Computed values

Ba$_3$InAlSn$_2$ [Imm2]; r²SCAN; closest In–Al contact distance: 2.65 angstrom; closest Al–Sn contact distance: 2.78 angstrom; closest In–Sn contact distance: 2.89 angstrom; closest Ba–Al contact distance: 3.61 angstrom; closest Ba–Sn contact distance: 3.64 angstrom; closest Ba–In contact distance: 3.69 angstrom
La$_3$NiRh$_2$InSn$_2$ [Amm2]; r²SCAN; stiffness coefficient c$_{44}$: 30.3 GPa; stiffness coefficient c$_{55}$: 45.0 GPa; stiffness coefficient c$_{66}$: 42.1 GPa